Computed values

crystal & space group & case & functional & result \\
\hline
TaNbVC$_{2}$ & R3m, No. 160 & phosphorus atom occupying a carbon lattice site (next to 3 Ta and 3 V), 1-in-14 replacement & PBEsol & near-Fermi-level density of states (DOS, window half-width ≈ 0.4 eV) 0.469 states/eV per atom \\
MgLaAg & P31m, No. 157 & - & HSE06 & near-Fermi-level density of states (DOS, window half-width ≈ 0.4 eV) 0.761 states/eV per atom \\
Hf$_{2}$PdSb$_{3}$ & P$\bar{4}$m2, No. 115 & zinc atom occupying a palladium lattice site, 1-in-4 replacement & HSE06 & near-Fermi-level density of states (DOS, window half-width ≈ 0.4 eV) 0.371 states/eV per atom \\
Na$_{2}$VS$_{2}$F & C2/m, No. 12 & pressure: 16 GPa & LDA & near-Fermi-level density of states (DOS, window half-width ≈ 0.4 eV) 0.323 states/eV per atom; max. atomic spin moment m$_{s}$ 0.000 Bohr magnetons \\